Simulation summary

1. InMoO4 (space group Cmmm): r2SCAN+U electrons per atom (filled shells, O 2p) 4.9, band centre from the valence band top (filled shells, O 2p) -3.38 eV
2. Sb2STe2 (space group R-3m), two-dimensional (2D) nanosheet, thickness 1 layer: rVV10 cleavage energy 0.42 J/m²
3. LaErO3 (space group Pnma): DFT-r2SCAN distance to the next valence band 0.00 eV
4. Ta2NbMn (space group P4/mmm): DFT-r2SCAN quadrupole coupling size (Nb) 24.1 MHz, highest NQR line (Nb) 4.02 MHz, field gradient Vzz (Mn) -3.30 ×10²¹ V/m², field gradient's asymmetry (Mn) 0.00, quadrupole coupling size (Mn) 26.4 MHz, highest NQR line (Mn) 7.91 MHz